{"formula": "ScSbSe₃", "sg": "R3m", "case": "Te atom occupying a Sb lattice site (Te_Sb)", "xc": "r²SCAN+rVV10 with HSE06 band edges", "remark": "further charges may be stable", "transition level above valence band (+1/-3) [eV]": 0.33, "transition level below conduction band (+1/-3) [eV]": 0.91}